Sc5C3N (P63mc) was studied in HISS, where its theoretical band gap equals 0.84 eV. Hf3GeC (Cmcm) (using the Hf3SiC cell parameters) was studied in r²SCAN+rVV10, where its theoretical band gap equals 0.00 eV. Hf2RuPdP2 (Ama2) was studied in hybrid DFT (HSE06), where its theoretical band gap equals 1.40 eV. AlB2-type yttrium diboride was studied in HISS, where its theoretical band gap equals 0.00 eV. Experimentally, it has a band gap of 0 eV (metallic, no gap). NbTiSe4 (Cmmm) was studied in hybrid DFT (HSE06), where its theoretical band gap equals 0.00 eV. YAg2Zn (C2/c) was studied in AM05, where its theoretical band gap equals 0.00 eV. ZnGa2SiN4 (Pmn21) was studied in G0W0 with spin-orbit coupling, where its theoretical band gap equals 4.44 eV. Mg3Ru(SO4)4 (C2/m) was studied in hybrid DFT (HSE06), where its theoretical band gap equals 3.54 eV. Within optB88-vdW, Nb2CuC (R-3m) (using the Nb2AuC cell parameters) is found to have a theoretical band gap of 0.00 eV. Ge2SSe2Te (P3m1) (using the Zr2SSe2Te cell parameters) was studied in hybrid DFT (HSE06), where its theoretical band gap equals 0.00 eV. Within hybrid DFT (HSE06), Ag2F5 (C2/c) is found to have a theoretical band gap of 0.00 eV. Ni8CuAu2 (C2/m) was studied in optPBE-vdW, where its theoretical band gap equals 0.00 eV. Zn5In (Cmmm) was studied in DFT (r2SCAN), where its theoretical band gap equals 0.00 eV. Within BEEF-vdW, rock-salt LaP (Fm-3m) is found to have a theoretical band gap of 0.07 eV. Within rVV10, Nb3SeS8 (C2/m) is found to have a theoretical band gap of 0.00 eV. Within r²SCAN-L, IrAu3 (Pm-3m) is found to have a theoretical band gap of 0.00 eV. Ce3CuGeS7 (P63) was studied in hybrid DFT (HSE06), where its theoretical band gap equals 2.64 eV. Within hybrid DFT (HSE06), BaLa2Sc2O7 (P42/mnm) is found to have a theoretical band gap of 5.33 eV. CH6GeI3N3 (P21/c) was studied in hybrid DFT (HSE06), where its theoretical band gap equals 3.24 eV. boron oxide-I was studied in DFT (r2SCAN), where its theoretical band gap equals 7.42 eV. Measurements on B2O3 (P3121) find a band gap of 9.0 eV (α, hexagonal). Ag2CdSiTe4 (C2) was studied in DFT (r2SCAN), where its theoretical band gap equals 0.99 eV. Within QSGW with the vertex, BSb (boron antimonide) (F-43m) (structure relaxed at the r²SCAN level) is found to have a theoretical band gap of 1.38 eV. Within hybrid DFT (HSE06), Ca2BeMnO5 (Cmc21) is found to have a theoretical band gap of 2.93 eV. Within hybrid DFT (HSE06), PaUO5 (C2/c) is found to have a theoretical band gap of 3.55 eV.